According to DFT (r2SCAN), Co5Ga3Sn2 (Cmcm) has a density of 8.63 g/cm³. At the DFT (r2SCAN) level, RhGa3 (Cmcm) shows a superconducting temperature at other mu star (0.10) of 2.3 K and a superconducting temperature at other mu star (0.16) of 0.87 K. According to r²SCAN+rVV10 with HSE06 band edges, Cd on Hg's site in HgCd7Te8 (F-43m) (in the growth that favours it most) has a formation energy with Fermi level at valence band top (charge 0) of -0.02 eV. At the DFT (r2SCAN) level, BaSn (Cmcm) shows a phonon-limited resistivity at 300 K of 68.0 μΩ cm.